DFT results

Formula; Symmetry; Functional; Conduction-band density-of-states effective mass [m0]; Conduction band effective density of states Nc at 300 K [cm^-3]; Splitting between the lowest and second-lowest conduction bands [eV]; Effective mass of a hole (m*h) [m0]; Hole density-of-states effective mass [m0]; Effective density of states in the valence band at 300 K [cm^-3]
C12H18F4O6; P2_12_12; r²SCAN+rVV10; 15; 1.5e+21; 0.00; 16; 13; 1.2e+21